Computed values

Task: estimate the r2SCAN with spin-orbit coupling result for RbAuPo (P63/mmc).
Answer: band gap by r2SCAN with spin-orbit coupling 0.52 eV and topological band gap by r2SCAN 0.52 eV